r2SCAN+rVV10 with HSE06 band edges run on HgZnSe2 (I-42d), Hg vacancy finished: number of unpaired electrons (q = +2) = 0.00, number of unpaired electrons (q = 0) = 0.00, number of unpaired electrons (q = -1) = 1, number of unpaired electrons (q = -2) = 0.00
r2SCAN+rVV10 with HSE06 band edges run on Cu₂CdGeTe₂Se₂ (C2), vanadium at the copper position (remark: further charges may be stable) finished: number of unpaired electrons (q = +2) = 2, number of unpaired electrons (q = +1) = 3